Calculated properties

formula  symmetry  case  functional  remark  result
Li4SrP2  R-3m  Sm on Sr's site, in the growth that favours it most  r2SCAN with HSE06 band edges  -  energy of formation for net charge +1 with the electron chemical potential at the VBM -0.96 eV; energy of formation for net charge 0 with the electron chemical potential at the VBM 0.67 eV
beta-Ge$_3$N$_4$  -  antisite N on the Ge sublattice, reservoirs: phases into which the host would decompose  r2SCAN with HSE06 band edges  -  energy of formation for net charge +1 with the electron chemical potential at the VBM 6.81 eV; energy of formation for net charge 0 with the electron chemical potential at the VBM 7.80 eV; energy of formation for net charge -1 with the electron chemical potential at the VBM 9.70 eV; energy of formation for net charge -2 with the electron chemical potential at the VBM 12.38 eV; energy of formation for net charge -3 with the electron chemical potential at the VBM 16.14 eV
rhombohedral Sb$_2$Te$_2$S  R$\bar{3}$m, No. 166  S interstitial, at the allowed chemical potentials that minimize its formation energy  r2SCAN+rVV10 with HSE06 band edges  -  energy of formation for net charge +2 with the electron chemical potential at the VBM 1.93 eV; energy of formation for net charge +1 with the electron chemical potential at the VBM 2.14 eV; energy of formation for net charge 0 with the electron chemical potential at the VBM 1.98 eV; energy of formation for net charge -1 with the electron chemical potential at the VBM 2.78 eV; energy of formation for net charge -2 with the electron chemical potential at the VBM 3.37 eV
monoclinic CdC$_4$N$_2$H$_4$Cl$_2$  C2/m, No. 12  C vacancy, reservoirs: phases into which the host would decompose  r2SCAN+rVV10 with HSE06 band edges  -  energy of formation for net charge +2 with the electron chemical potential at the VBM 0.59 eV; energy of formation for net charge +1 with the electron chemical potential at the VBM 0.81 eV; energy of formation for net charge 0 with the electron chemical potential at the VBM 2.40 eV; energy of formation for net charge -1 with the electron chemical potential at the VBM 5.70 eV; energy of formation for net charge -2 with the electron chemical potential at the VBM 10.21 eV
tetragonal Cu$_2$InAlSe$_4$  I$\bar{4}$2m, No. 121  antisite Al on the In sublattice, at the allowed chemical potentials that minimize its formation energy  r2SCAN with HSE06 band edges  -  energy of formation for net charge 0 with the electron chemical potential at the VBM 0.12 eV
LaYZn2As2O2  P4mm  F on O's site, in the growth that favours it most  r2SCAN with HSE06 band edges  further charges may be stable  energy of formation for net charge 0 with the electron chemical potential at the VBM 1.07 eV
RbSmMo2O8  Pbcn  Mo on Sm's site, in the growth that favours it most  r2SCAN with HSE06 band edges  -  energy of formation for net charge +2 with the electron chemical potential at the VBM -3.78 eV; energy of formation for net charge +1 with the electron chemical potential at the VBM -1.73 eV; energy of formation for net charge 0 with the electron chemical potential at the VBM 1.25 eV; energy of formation for net charge -1 with the electron chemical potential at the VBM 6.26 eV
CaIn2O4  Fd-3m  In vacancy, in the growth that favours it most  r2SCAN with HSE06 band edges  -  energy of formation for net charge +2 with the electron chemical potential at the VBM 4.71 eV; energy of formation for net charge +1 with the electron chemical potential at the VBM 5.06 eV; energy of formation for net charge 0 with the electron chemical potential at the VBM 6.22 eV; energy of formation for net charge -2 with the electron chemical potential at the VBM 9.13 eV; energy of formation for net charge -3 with the electron chemical potential at the VBM 11.46 eV
Cu2ScGaO4  P-3m1  O vacancy, site 2d at 1/3 2/3 0.42, in the growth that favours it most  r2SCAN with HSE06 band edges  further charges may be stable  energy of formation for net charge +2 with the electron chemical potential at the VBM 2.04 eV; energy of formation for net charge +1 with the electron chemical potential at the VBM 2.52 eV; energy of formation for net charge 0 with the electron chemical potential at the VBM 3.28 eV
BaTe2O6  Cmcm  S on O's site, site 4c at 0 0.73 0.25, in the growth that favours it most  r2SCAN with HSE06 band edges  further charges may be stable  energy of formation for net charge +2 with the electron chemical potential at the VBM 2.96 eV; energy of formation for net charge +1 with the electron chemical potential at the VBM 3.89 eV; energy of formation for net charge 0 with the electron chemical potential at the VBM 4.91 eV
hexagonal CdTe  -  O atom occupying a Te lattice site, at the allowed chemical potentials that minimize its formation energy  r2SCAN+rVV10 with HSE06 band edges  -  energy of formation for net charge 0 with the electron chemical potential at the VBM 1.20 eV; energy of formation for net charge -1 with the electron chemical potential at the VBM 2.91 eV
monoclinic KC$_3$O$_4$N$_3$  C2/m, No. 12  O vacancy, Wyckoff 8j, x = 0.05, y = 0.16, z = 0.81, at equilibrium with the decomposition phases  r2SCAN with HSE06 band edges  Its formation energy is below zero at every Fermi level, so either the crystal takes up this defect in bulk, or a competing phase that would limit it isn't listed  energy of formation for net charge +2 with the electron chemical potential at the VBM 0.24 eV; energy of formation for net charge +1 with the electron chemical potential at the VBM -0.67 eV; energy of formation for net charge 0 with the electron chemical potential at the VBM -0.72 eV